GGA-PBEsol run on Ba4InSnSb2O12 in R-3m finished: shear modulus μ = 82 GPa, E-modulus = 205 GPa
HSEsol run on pyrite-type osmium diselenide finished: calculated bandgap = 0.7 eV